DFT results

- BaSrGaAl (space group Amm2): r2SCAN ρλ along the worst axis 54.4 ×10⁻¹⁶ Ω m²